DFT results

L12 YPd3 (Pm-3m) by r2SCAN meta-GGA -> bulk modulus B0 138 GPa
KNaCeBr6 (P4_2nm) by r2SCAN+rVV10 -> distance to the convex hull 41 meV per atom, cohesive energy 3.50 eV atom⁻¹, ρ 3.47 g/cm^3
Sc3RhPd2 (P4/mmm) by r2SCAN meta-GGA -> enthalpy of formation -1.0 eV atom⁻¹
baddeleyite-type niobium(V) oxynitride, interstitial N, μi fixed by the host's decomposition phases by r2SCAN with HSE06 band edges (remark: further charges may be stable) -> formation energy (charge +3, Fermi level at VBM) 1.63 eV, formation energy (charge +2, Fermi level at VBM) 2.48 eV, formation energy (charge +1, Fermi level at VBM) 3.23 eV, formation energy (charge 0, Fermi level at VBM) 5.40 eV, formation energy (charge -1, Fermi level at VBM) 6.64 eV
Hf2MnIr (I4/mmm) by r2SCAN meta-GGA -> a-axis lattice constant 4.534 angstrom, lattice parameter c 6.411 angstrom, ρ 15.22 g/cm^3, average nearest-neighbor distance 2.776 angstrom, mean bond length at the Ir site for 8-fold coordination 2.776 angstrom
Bi6ZrO8(PO4)2 (C2) by r2SCAN meta-GGA -> spontaneous polarization Ps 29.3 μC/cm², upper-bound estimate of the polarization reversal barrier Eb 17.5 meV per atom, upper limit on the depth of the polar energy well 17.5 meV per atom, ideal polarisation reversal field (upper limit) 10.9 MV/cm, energy of the nonpolar reference structure relative to the polar phase 17.5 meV per atom
ErSb–Ge (110) interface by r2SCAN meta-GGA -> interfacial energy 0.80 J/m²
AgVF5 (C2/c) by r2SCAN+U -> ρ 4.11 g/cm^3
Lu2TiO5 (Cmcm), holes by r2SCAN with spin–orbit coupling -> peak thermoelectric power factor per relaxation time at 300 K 9.2 ×10¹⁰ W/(m K² s), peak thermoelectric power factor per relaxation time at 600 K 13 ×10¹⁰ W/(m K² s), peak thermoelectric power factor per relaxation time at 900 K 14 ×10¹⁰ W/(m K² s)
LaPd2Al10 (Fmmm) by r2SCAN meta-GGA -> elastic stiffness constant C11 176 GPa, elastic stiffness constant C12 57.5 GPa, elastic stiffness constant C13 63.5 GPa, elastic stiffness constant C22 199 GPa, elastic stiffness constant C23 73.5 GPa, elastic stiffness constant C33 140 GPa
Na2H11PO8 (Pmn2_1) by rVV10 (remark: without LO-TO splitting) -> highest-frequency Γ mode without LO–TO splitting 3443 cm⁻¹
CoAl (110) on a Mg-terminated aluminium diboride-type MgB2 (0001) substrate by r2SCAN+rVV10 -> separation work 2.96 J/m², work of adhesion (lesser of the work of separation and twice the metal surface energy) 2.96 J/m², θc 84 °, metal–substrate distance 2.36 angstrom
CoNi4Ga5 (P4/mmm) by r2SCAN meta-GGA -> ⟨V_Bader⟩(Co) 11.9 Å³, ⟨V_Bader⟩(Ni) 12.0 Å³, ⟨V_Bader⟩(Ga) 11.8 Å³
AgInTe2 (I-42d), F on Te's site, in the growth that favours it most by r2SCAN+rVV10 with HSE06 band edges -> formation energy (charge +1, Fermi level at VBM) 1.04 eV, formation energy (charge 0, Fermi level at VBM) 1.97 eV, formation energy (charge -1, Fermi level at VBM) 2.40 eV
ZrVN2 (P-6) by PET-MAD-S 1.6 (machine-learned potential) -> lowest zone-center optical phonon frequency (negative if imaginary) 202.9 cm⁻¹
HgP2 (P6_3/mmc) by r2SCAN+rVV10 -> electron effective mass m* 0.23 m₀
wurtzite GaN (P63mc), As on N's site next to interstitial H by HSE06 hybrid DFT -> transition level (+/-) above Ev 2.67 eV, transition level (+/-) below Ec 0.53 eV
Y3ScPd12 (P4/mmm) by r2SCAN meta-GGA -> electron occupation of the 4d subshell per yttrium atom 2.0, occupied Y 4d band centre relative to EF -2.78 eV, electron occupation of the 3d subshell per scandium atom 1.7, occupied Sc 3d band centre relative to EF -2.56 eV, electron occupation of the 4d subshell per palladium atom 9.4, occupied Pd 4d band centre relative to EF -2.59 eV
Cs2HfCl4Br2(1 0 0) surface (C2/m), 12.7 Å slab by HISS+SOC -> surface electron affinity (EA) 1.8 eV
Mg2(BO3)F (Pnma), B-site vacancy by r2SCAN with HSE06 band edges -> 0–0 transition energy for electron capture starting from charge state -1 3.30 eV
Rb2Al2SnSi (P4mm) by r2SCAN meta-GGA -> electron occupation of the 5p subshell per tin atom 3.2, occupied Sn 5p band centre relative to EF -2.12 eV, electron occupation of the 3p subshell per silicon atom 3.3, occupied Si 3p band centre relative to EF -2.28 eV
CsCl-type TlI (Pm-3m) by AM05 -> a-axis lattice constant 4.198 angstrom; vs measured: a = 4.2 Å (cP2)
La2Ni3RuGa4 (P-4m2) by r2SCAN meta-GGA -> elastic stiffness constant C11 170 GPa, elastic stiffness constant C12 77.0 GPa, elastic stiffness constant C13 89.0 GPa, elastic stiffness constant C33 153 GPa, elastic stiffness constant C44 42.0 GPa, elastic stiffness constant C66 32.3 GPa
LaPd3Ge (Cmcm) by r2SCAN meta-GGA (remark: metallic, and in good metals electrons carry most of the heat) -> ratio of bulk modulus to shear modulus 3.71, longitudinal sound velocity 4.24 km s⁻¹, vt 1.89 km s⁻¹, mean sound velocity vm 2.13 km s⁻¹, Debye temperature 236 K, minimum lattice thermal conductivity 0.62 W/mK
PbMgCdF6 (P-31c) by r2SCAN with spin–orbit coupling -> SOC-corrected r2SCAN band gap 4.39 eV
Y6NiSi2S14 (P3), T = 300 K by r2SCAN meta-GGA -> lattice thermal conductivity κL in the a direction 1.7 W/mK, b-axis lattice thermal conductivity 1.7 W/mK, c-axis lattice thermal conductivity 1.9 W/mK
CsGaHP3O10 (P2/c) by r2SCAN meta-GGA -> distance to the convex hull 0.0 meV per atom, cohesive energy 5.05 eV atom⁻¹, ρ 3.27 g/cm^3; vs measured: CsGaHP3O10 (orthorhombic): density = 3.302 g/cm³ (calculated from X-ray cell)
Cs3GaSe3 (P2_1/c), T = 300 K by r2SCAN+rVV10 -> phonon frequency below which 50% of the heat is carried 18 cm⁻¹, phonon frequency below which 90% of the heat is carried 67 cm⁻¹
Sr6SnO8 (Fm-3m) by Boltzmann equation in r2SCAN -> ratio of coherence conductivity κc to total lattice thermal conductivity κL at 300 K (BTE with the r2SCAN functional) 6.29 %, ratio of κL in the most conductive direction to that in the least conductive at 300 K (Boltzmann transport, r²SCAN) 1.00, worst-direction phonon thermal conductivity kph at 300 K (Boltzmann transport, r2SCAN) 5.39 W/mK, r2SCAN BTE mode-averaged phonon linewidth normalized by frequency at 300 K 2.59 %, mean phonon thermal conductivity at 300 K calculated with the r2SCAN functional 5.39 W/mK
α-As2Te3 (C2/m), -2.4% biaxial strain in the (100) plane, other dimensions held by rev-vdW-DF2 (remark: doubtful: the gap is so narrow that the bands may be crossed or inverted) -> calculated energy gap 0.1 eV; vs measured: unstrained As2Te3 (monoclinic, C2/m): band gap = 1.0 eV (0 K)
Sr2CuO2F (R-3m) by r2SCAN meta-GGA -> ε∞ 3.39, lattice contribution to the permittivity ε_latt 6.07, refr. index 1.84, optical anisotropy Δn 0.153, electronic zero-frequency reflectivity R(0) 0.088, electronic polarizability αe 11.6 Å³ per formula unit
CoNiW2As4 (P-3m1) by DFT (PBEsol) -> lowest zone-center optical phonon frequency (negative if imaginary) 87.82 cm⁻¹